crystal  symmetry  theory  unit cell volume [Å³]  number of formula units Z
ScTi2N2  P-3m1  r²SCAN+D4  59.95  1